r2SCAN run on Ni15PtAl4 [#123] finished: resistivity times mean free path along worst axis = 22.4 ×10⁻¹⁶ Ω m², spin polarisation of current = 28 %